First-principles data

Task: estimate the DFT (r2SCAN) result for CaLa2Bi2 (P4/mbm).
Answer: cell volume V 343.2 Å³, number of formula units Z 2 and volume per atom 34.32 Å³

Q: What does DFT (r2SCAN) give for SrCl2 (Pnnm)?
A: The cell volume V (Z = 2) is 197.5 Å³ and the volume per atom is 32.91 Å³.

Task: estimate the PET-OMat-S (machine-learned potential) result for ScV2N2Br (P-6m2).
Answer: cell volume V 79.69 Å³ and number of formula units Z 1

Task: estimate the MACE-MPA-0 (machine-learned potential) result for VMo2Si3C6 (P3m1).
Answer: cell volume V 134.9 Å³ and number of formula units Z 1